First-principles data

rock-salt AlN by GGA-PBE -> cell volume V (Z = 4) 67.38 Å³
Zr₅In₂C₃ [#166] by r²SCAN -> cell volume V (hexagonal axes, Z = 3) 520.2 Å³
BeAl₂Sn₂N₄ [#166] by r2SCAN+rVV10 -> cell volume V (hexagonal axes) 385.8 Å³, number of atoms in the cell 27
FrRb₂Ag₃As₂ [#166] by B1WC -> cell volume V (hexagonal axes) 722.2 Å³, number of atoms in the cell 24, volume per atom 30.09 Å³
NaSi₂O₄(OH) [#12] by r²SCAN -> cell volume V (72 atoms) 854.6 Å³
Ag₃CuNi₂Sn₂ [#115] by GGA-PBE -> cell volume V 130.2 Å³, number of formula units Z 1
Cs2Rb2Ag2PAs [Pm] by GGA-PBEsol -> cell volume V 261.7 Å³, number of atoms in the cell 8
MgZn₂S₃ [#44] by DFT-LDA -> cell volume V (Z = 2) 236.7 Å³
CsMn₄AsS₃ [#38] by r²SCAN -> cell volume V 505.8 Å³, number of atoms in the cell 18
ordered Ga₀.₂Al₀.₈As₀.₈Sb₀.₂ [#119] by vdW-DF3-opt1 -> cell volume V (20 atoms) 483.5 Å³
La2AgAu3Si4 [P-4m2] by r²SCAN -> cell volume V 197.9 Å³, number of formula units Z 1, volume per atom 19.79 Å³
ordered Ba₀.₅Sr₀.₅Zn [#123] by PET-MAD-S 1.6 (machine-learned potential) -> cell volume V 125.7 Å³, number of atoms in the cell 4, volume per atom 31.43 Å³
MoAu5 [P-62m] by EAM (force field) -> cell volume V (6 atoms) 103.1 Å³
AgCuAl₄ [#123] by GGA-PBEsol -> cell volume V (Z = 1) 103.8 Å³
Ba₂PtF₆ [#139] by r²SCAN -> cell volume V 288.6 Å³, number of formula units Z 2, volume per atom 16.04 Å³
diamond cubic Si [#227] by r²SCAN -> cell volume V 161.8 Å³, number of atoms in the cell 8, volume per atom 20.23 Å³
Cs₃CuF₅ [#127] by GGA-PBE -> cell volume V 427.9 Å³, number of formula units Z 2, volume per atom 23.77 Å³
CaNiAs₂ [#63] by r²SCAN -> cell volume V (Z = 4) 299.0 Å³
Pb2MnO4 [P-421c] by BLYP -> cell volume V (56 atoms) 941.4 Å³
Cs2BiReO6 [Cm] by r²SCAN -> cell volume V (Z = 2) 471.0 Å³
Ti₃Al [#223] by DFT-LDA -> cell volume V (Z = 2) 125.3 Å³
L10 NiFe [P4/mmm] by GGA-PBEsol -> cell volume V 21.52 Å³, number of formula units Z 1
wurtzite MgTe by PET-OMAD-S (machine-learned potential) -> cell volume V (Z = 2) 133.3 Å³
TiRu3O8 [C2/m] by r²SCAN -> cell volume V 251.8 Å³, number of atoms in the cell 24
CdO [Fm-3m] by HSE -> cell volume V (Z = 4) 104.2 Å³
hcp Sn [#194] by r²SCAN -> cell volume V 53.96 Å³, number of atoms in the cell 2, volume per atom 26.98 Å³
InAl₂NP₂ [#44] by r²SCAN -> cell volume V (Z = 2) 219.5 Å³, volume per atom 18.29 Å³
Ni₃CuIn₂ [#156] by SevenNet-0 (machine-learned potential) -> cell volume V (Z = 1) 88.89 Å³
SrPdAgGe₂ [#22] by MACE-MPA-0 (machine-learned potential) -> cell volume V (20 atoms) 424.2 Å³
Zr4Al2CN [P-3m1] by r²SCAN -> cell volume V 135.1 Å³, number of atoms in the cell 8, volume per atom 16.89 Å³
ZrMo2O8 [P4/nnc] by r²SCAN -> cell volume V 330.4 Å³, number of formula units Z 2
AgF [Pm-3m] by HSE -> cell volume V (Z = 1) 27.42 Å³